According to r2SCAN, Er2CuB4O10 (P21/c) has a highest phonon frequency of 1289 cm-1, a highest longitudinal phonon frequency at gamma of 1274 cm-1, a mean phonon frequency of 550 cm-1, a Debye temperature of the mean phonon frequency of 1056 K, a widest phonon gap of 0 cm-1 and a zero point energy of 102.4 meV/atom.